Computed values

monoclinic Cd4HfSiO8 (P2/m) | HSE06 hybrid DFT | calculated Eg: 2.73 eV
NiRhF6 (R-3), +2.4% biaxial strain in the (0001) plane, other dimensions held | PET-OMat-S (machine-learned potential) | frequency of the lowest Γ-point optical mode (negative values denote imaginary frequencies): 113.8 cm-1
tetragonal SrLa3 (P4/mmm) | r2SCAN meta-GGA | enthalpy of formation: 0.07 eV per atom
rhombohedral ordered Sn0.25Ge0.75I2 (R-3m) | r2SCAN+rVV10 | electric field gradient Vzz at Sn: 0.96 ×10²¹ V/m² | Sn-site field-gradient asymmetry parameter: 0.00 | electric field gradient Vzz at Ge: 0.38 ×10²¹ V/m² | Ge-site field-gradient asymmetry parameter: 0.48 | unsigned quadrupole coupling constant (QCC) of Ge: 1.81 MHz | highest NQR transition frequency for Ge: 0.297 MHz
VRh2Ir (Ama2) | r2SCAN meta-GGA | enthalpy of formation: -0.48 eV per atom
galena (PbS) (Fm-3m), +4.5% shear strain between [110] and [001] | r2SCAN+rVV10 | frequency of the lowest Γ-point optical mode (negative values denote imaginary frequencies): 37.26 cm-1
hexagonal Ba2Sr3Al5Sn (P-6m2) | r2SCAN meta-GGA | ratio of absorption cross-section to particle volume for a small sphere suspended in water at wavelengths of 400 to 700 nm: 17 μm²/μm³ | ratio of absorption cross-section to particle volume for a small sphere suspended in water at wavelengths of 700 to 1350 nm: 5.3 μm²/μm³
monoclinic RbAg2PSe3S (Cm) | r2SCAN+rVV10 shifted to the HSE06 gap | refractive index extrapolated to infinite wavelength: 2.48 | ε∞: 6.17 | index of refraction n for 589 nm light: 2.70 | Δn (long-wavelength limit): 0.180 | optical birefringence at 589 nm: 0.230 | direct absorption onset at α = 1 μm⁻¹: 2.65 eV